With r2SCAN+rVV10, we obtain for ScCdAgI₆ (#149) a hole mass in the heaviest direction of 1.31 mₑ, a holes' distance to the next band at their edge of 0.51 eV, an electrons' least distance to the next band, among the states near their edge of 0.21 eV, a holes' least distance to the next band, among the states near their edge of 0.00 eV, a greatest mass of either carrier in any direction of 23.47 mₑ and a greater of the two carriers' density-of-states masses of 5.52 mₑ.
Calculations on SnGeO3 (R-3) with perturbation theory for the dielectric response (r2SCAN) yield an electronic permittivity behind the polarons of 4.44.